formula  space group  system  method  remark  result
MgTlSbTe3  #11  -  r2SCAN+rVV10  -  Te 5s orbital occupancy per atom 1.8; centroid of the occupied Te 5s PDOS (E_VBM = 0) -10.64 eV; Te 5p orbital occupancy per atom 4.6; centroid of the occupied Te 5p PDOS (E_VBM = 0) -2.04 eV
In2Rh4NiSc  #123  -  r2SCAN + SOC  -  orbital magnetic moment of nickel with spins along c 0.073 Bohr magnetons; local orbital moment on Ni for spin quantisation along the a axis 0.095 Bohr magnetons
Zn3Cd3S4Se2(100)  #5  t_film = 6.0 Å  r2SCAN+SOC  -  calculated smallest valence-to-conduction band gap at the same k-point 2.373 eV
interface of β-AlGa0.75In0.25O3 with β-Ga1.25Al0.75O3, coherently strained to (001)-oriented β-Al1.25Ga0.75O3  -  -  a dielectric-dependent hybrid + SOC  this method failed a lab check: barrier for holes  VBO (β-AlGa0.75In0.25O3 − β-Ga1.25Al0.75O3) -0.031 eV